[DFT (r2SCAN)] MoCa [P4/nmm]: conventional cell volume = 231.0 Å³, number of formula units Z = 4, volume per atom = 28.87 Å³
[hybrid DFT (HSE06)] SnAu2Er [I4/mmm]: cell volume V = 169.4 Å³, number of formula units Z = 2, volume per atom = 21.17 Å³
[r²SCAN+D4] SiS [Cmc21]: volume of the conventional unit cell = 178.3 Å³, number of formula units Z = 4, volume per atom = 22.29 Å³
[PET-MAD-S 1.6 (machine-learned potential)] Al3Ga2InSb6 [P31m]: unit cell volume = 361.6 Å³, number of formula units Z = 1
[MACE-MPA-0 (machine-learned potential)] AgGaO2 [R3m]: unit cell volume (hexagonal axes) = 146.3 Å³, number of atoms in the cell = 12
[DFT-PBEsol] ZnRhIn2 [P4/mmm]: unit-cell volume (Z = 1) = 69.03 Å³
[DFT (LDA)] tetragonal scheelite NaO4I: unit cell volume = 309.1 Å³, number of formula units Z = 4
[rMS-RPBEl] β-Nb2N: unit-cell volume (9 atoms) = 120.8 Å³
[BLYP] Mg5Sr [P6/mmm]: volume of the conventional unit cell = 169.9 Å³, number of formula units Z = 1, volume per atom = 28.32 Å³
[r²SCAN0] ThOSe [P4/nmm]: conventional cell volume = 114.1 Å³, number of formula units Z = 2, volume per atom = 19.01 Å³
[DFT (r2SCAN)] AgCu3 [P-1]: unit cell volume = 103.7 Å³, number of atoms in the cell = 8
[optB88-vdW] ordered Ba1.5Sr0.5Sb [Immm]: volume of the conventional unit cell (12 atoms) = 516.1 Å³, volume per atom = 43.00 Å³
[optPBE-vdW] MoHfSi [P-62m]: cell volume = 150.7 Å³, number of atoms in the cell = 9
[DFT-PBEsol] AgFeKF6 [C2]: volume of the conventional unit cell = 302.5 Å³, number of formula units Z = 2, volume per atom = 16.80 Å³
[DFT (r2SCAN)] ZrCuGa [Pnma]: unit cell volume (12 atoms) = 196.2 Å³
[DFT-PBE] Er3NiGaS7 [P63]: conventional cell volume = 480.2 Å³, number of formula units Z = 2, volume per atom = 20.01 Å³
[DFT (r2SCAN)] NbTiB4 [P6/mmm]: unit cell volume (6 atoms) = 53.16 Å³
[TM] Ga2Sb [P6_3/mmc]: unit cell volume (Z = 2) = 123.6 Å³
[HISS] Ni4Se3O [I-42m]: unit cell volume (Z = 2) = 254.1 Å³, volume per atom = 15.88 Å³
[DFT-PBEsol] In4Au2LuY [Amm2]: volume of the conventional unit cell (Z = 2) = 352.9 Å³
[rev-vdW-DF2] Kr [Im-3m]: unit cell volume = 93.04 Å³, number of atoms in the cell = 2
[DFT (r2SCAN)] TbCuSb2 [P4/nmm]: unit cell volume = 183.6 Å³, number of atoms in the cell = 8
[DFT (r2SCAN)] HfGd2O5 [Cmcm]: unit cell volume (32 atoms) = 512.6 Å³
[SevenNet-0 (machine-learned potential)] ZnO: volume of the unit cell (Z = 2) = 49.64 Å³